Simulation summary

Within DFT (r2SCAN), Sr2Cd(BO3)2 (#12) is found to have an average atomic basin volume of strontium from Bader analysis of 16.2 Å^3, an average atomic basin volume of cadmium from Bader analysis of 13.8 Å^3, an average atomic basin volume of boron from Bader analysis of 1.6 Å^3 and an average atomic basin volume of oxygen from Bader analysis of 14.4 Å^3. Within r2SCAN+rVV10 with HSE06 band edges, MoSi2N4 on BiI3 (remark: this method failed a lab check: barrier for holes) is found to have a ΔE_v (BiI3 relative to MoSi2N4) of -0.835 eV. Within DFT (r2SCAN), C4Nb5Mo3 (Cm) is found to have a density ρ of 8.227 g/cm3, an average distance from each atom to its closest neighbor of 2.145 Å, a cell length a of 10.76 Å, a lattice parameter b of 6.222 Å, a lattice parameter c of 4.827 Å and a conventional-cell β of 90.37 °. Li4SrN2 (#141) (600 K) was studied in DFT (r2SCAN), where its cubic anharmonicity of the forces at classical thermal amplitudes as a percentage of the harmonic term equals 25, its percent 4-phonon contribution to τ⁻¹ of heat-carrying phonons equals 13 and its percent of lattice heat conduction due to interband phonon tunneling equals 18. LiAgF2 (#166) was studied in AFQMC on the volume (with the RPA's size correction), where its AFQMC bulk modulus equals 62.7 GPa, its AFQMC equilibrium volume equals 12.12 Å³ per atom and its relative AFQMC correction to the equilibrium volume equals 4.6 %. Ni2VPO7 (#8) was studied in PBEsol+DMFT, where its max. long-lived d moment (PM state) equals 1.872 μ_B and its largest instantaneous d-electron local moment equals 1.909 μ_B. Rb2Ga2Sb2Se (#12) was studied in r2SCAN+rVV10, where its conduction-band effective mass along b equals 0.12 m0, its effective electron mass at 8° to the ab-plane normal equals 0.48 m0 and its electron effective mass at 8° from the a axis equals 0.79 m0. Within DFT (r2SCAN), Ni2RuPt (#123) is found to have an electric field gradient (EFG) V_zz at nickel nuclei of 0.96 ×10²¹ V/m², an asymmetry parameter of the electric field gradient at Ni of 0.00, a magnitude of e²qQ/h at the Ni site of 3.77 MHz, a highest-frequency Ni NQR line of 1.89 MHz and an asymmetry parameter of the electric field gradient at Ru of 0.00. W2RuNi (#25) was studied in PET-OMat-S (machine-learned potential), where its mean atomic volume equals 14 Å³ per atom. Sr4CoFeO8 (#65) was studied in r2SCAN+U, where its valence band effective density of states N_v at 300 K equals 7.2e+18 per cm³, its ΔE to next VB (same spin) equals 0.32 eV and its separation of the valence-band edges of the two spin channels equals 0.66 eV. cubic PbSe(100) grown on tetragonal PdS(001) was studied in r2SCAN+rVV10 with HSE06 band edges, where its ΔE_v (PbSe relative to PdS) equals 0.552 eV. Within DFT (r2SCAN), Ca8IrIn2 (#12) is found to have a per-atom electron population of the occupied Ir(5d) states of 8.8, a band center ε_5d − E_F of occupied Ir states of -1.90 eV, a per-atom electron population of the occupied In(5s) states of 1.7, a band center ε_5s − E_F of occupied In states of -5.20 eV, a per-atom electron population of the occupied In(5p) states of 3.8 and a band center ε_5p − E_F of occupied In states of -1.12 eV. Within DFT (r2SCAN), BaLaMg17 (#160) is found to have a stiffness coefficient c11 of 72.4 GPa, a stiffness coefficient c12 of 20.5 GPa, a stiffness coefficient c13 of 15.1 GPa, a stiffness coefficient c33 of 79.5 GPa, a stiffness coefficient c44 of 24.9 GPa and a stiffness coefficient c14 of -1.6 GPa. MgGeF6·6H2O (#14) was studied in r2SCAN+rVV10, where its electron effective mass m_e* at 9° to [101] equals 0.62 m0, its conduction-band effective mass along b equals 0.65 m0 and its electron effective mass at 22° from the a axis equals 0.67 m0. A vanadium atom occupying a Pt lattice site in BaPt2S3 (#92) was studied in r2SCAN with HSE06 band edges (remark: further charges may be stable), where its ZPL energy for electron capture by the +1 charge state equals 1.39 eV, its structural relaxation energy after a defect of charge +1 captures an electron equals 0.62 eV, its mean energy of the phonons coupled to electron capture by a center of charge +1 equals 17 meV, its lower bound on the Huang–Rhys factor S for electron capture in charge state +1 equals 35.6, its classical barrier for nonradiative electron capture in the +1 charge state equals 0.24 eV and its E_em (radiative e⁻ capture, initial charge +1) equals 0.78 eV. Within DFT (r2SCAN), Ba2Pt6BP (#166) is found to have a mean atomic volume of 19 Å³ per atom. FeBPO4(OH)2 (P3221) was studied in r2SCAN+U, where its average atomic basin volume of iron from Bader analysis equals 9.9 Å^3, its average atomic basin volume of hydrogen from Bader analysis equals 2.0 Å^3, its average atomic basin volume of boron from Bader analysis equals 1.2 Å^3, its average atomic basin volume of phosphorus from Bader analysis equals 2.8 Å^3 and its average atomic basin volume of oxygen from Bader analysis equals 14.5 Å^3. Am2Sn2O7 (#227) was studied in DFT (r2SCAN), where its per-atom electron population of the occupied Sn(5p) states equals 0.9, its mean energy of the filled tin 5p states measured from the valence band edge equals -5.66 eV, its per-atom electron population of the occupied O(2p) states equals 4.9 and its mean energy of the filled oxygen 2p states measured from the valence band edge equals -4.21 eV. Within DFT (r2SCAN), Mg2Ni2H5 (#123) is found to have an ε_2^inter(0.5 eV) of 6.8, an ε_2^inter(0.75 eV) of 7.2, an ε_2^inter(1 eV) of 11, an ε_2^inter(1.25 eV) of 9.1, an ε_2^inter(1.5 eV) of 12 and an ε_2^inter(2 eV) of 13. Within DFT (r2SCAN), scheelite-type PbWO4 (I41/a) is found to have a stiffness coefficient c11 of 115 GPa, a stiffness coefficient c12 of 71.5 GPa, a stiffness coefficient c13 of 54.7 GPa, a stiffness coefficient c33 of 99.7 GPa, a stiffness coefficient c44 of 25.6 GPa and a stiffness coefficient c66 of 40.8 GPa. SrIr2Sn2 (#129) was studied in DFT (r2SCAN), where its average atomic basin volume of strontium from Bader analysis equals 18.4 Å^3, its average atomic basin volume of iridium from Bader analysis equals 26.3 Å^3 and its average atomic basin volume of tin from Bader analysis equals 20.0 Å^3. NaAlH3 (#44) was studied in DFT (r2SCAN), where its electron effective mass m* equals 0.58 m0. LiHg2TlTe4 (#121) was studied in SG4 (remark: without LO-TO splitting), where its highest-frequency Γ mode without LO–TO splitting equals 331 1/cm. PdPt2Au (#166) was studied in DFT (r2SCAN), where its magnetic moment equals 0.2 Bohr magnetons per atom.